Simulation summary

Q: What does r²SCAN+rVV10 give for trigonal RbCu₂RhCl₈ (P-3)?
A: The me* in the ab plane is 5.7 m_e and the me* along c is 4.5 m_e.

Q: What does r2SCAN give for monoclinic YAu₂(SO₄)₄ (C2/m)?
A: The electron effective mass me* along the b direction is 2.7 m_e and the electron mass 3° off the c-axis is 8.1 m_e.

Q: What does r²SCAN+rVV10 give for triclinic C₁₈H₁₈FNO (P-1)?
A: The effective mass of electrons at an angle of 9° to [01−1] is 2.6 m_e, the effective mass of electrons at an angle of 10° to [011] is 4.2 m_e and the conduction-band effective mass 5° off the bc-plane normal is 18 m_e.

Task: estimate the r2SCAN result for monoclinic Li₂CuPa₂S₆ (C2/m).
Answer: effective electron mass at 6° to the a direction 4.5 m_e, electron m* at 6° relative to the a–b plane normal 10 m_e and electron effective mass me* along the b direction 16 m_e